{"formula": "orthorhombic Mg2GaGe", "sg": "Amm2", "xc": "DFT-r2SCAN", "density of states at the Fermi level [per eV per atom]": 0.16}
{"formula": "cubic PdAs2", "sg": "Pa-3", "case": "valence-band holes", "xc": "r2SCAN + SOC", "remark": "The undoped crystal's own electrons and holes change the coefficient by 10 μV/K or more up to 10²¹ per cm³ at 300 K, up to 10²¹ at 600 K and up to 10²¹ at 900 K, and the second set's often at heavier doping and lower temperature too. Those values hang on the overlap, and on giving electrons and holes the same relaxation time. r2SCAN can close a real gap. HSE06 gives these bands no gap", "300 K Seebeck coefficient when doped to 1e+18 carriers per cubic centimeter [μV/K]": 12, "300 K Seebeck coefficient when doped to 1e+19 carriers per cubic centimeter [μV/K]": 12, "300 K Seebeck coefficient when doped to 1e+20 carriers per cubic centimeter [μV/K]": 15, "300 K Seebeck coefficient when doped to 1e+21 carriers per cubic centimeter [μV/K]": 30}
{"formula": "monoclinic Sb2Te5", "sg": "C2/m", "xc": "HSE06 + SOC", "undoped Seebeck coefficient α at 600 K (scattering rate ∝ DOS) [μV/K]": -291, "undoped Seebeck coefficient α at 900 K (scattering rate ∝ DOS) [μV/K]": -190}
{"formula": "monoclinic CuV2Te4", "sg": "Pm", "xc": "DFT-r2SCAN", "G [GPa]": 23.5, "Young's modulus [GPa]": 61.0, "Poisson ratio (ν)": 0.30, "density [g cm⁻³]": 6.40, "B [GPa]": 50.5, "A^U": 0.19}
{"formula": "RbAl(SeO4)2", "sg": "P-3m1", "xc": "DFT-r2SCAN", "electron mass m* in the basal (ab) plane [m₀]": 0.41, "electron effective mass along c [m₀]": 1.1}
{"formula": "monoclinic Cu2AgAu2Al2", "sg": "C2/m", "xc": "DFT-r2SCAN", "interband imaginary permittivity ε″ at 0.5 eV": 75, "interband imaginary permittivity ε″ at 0.75 eV": 52, "interband imaginary permittivity ε″ at 1 eV": 41, "interband imaginary permittivity ε″ at 1.25 eV": 40, "interband imaginary permittivity ε″ at 1.5 eV": 27, "interband imaginary permittivity ε″ at 2 eV": 14}
{"formula": "Zn2Ti3O8", "sg": "P4332", "case": "at 300 K", "xc": "DFT-r2SCAN", "frequency below which phonons contribute 50% of κL in 100 nm grains [1/cm]": 61, "frequency below which phonons contribute 90% of κL in 100 nm grains [1/cm]": 125}
{"formula": "GeNCl", "sg": "R3m", "case": "(01-18) surface", "xc": "r2SCAN+rVV10", "remark": "may be polar", "specific surface energy [J/m^2]": 0.89}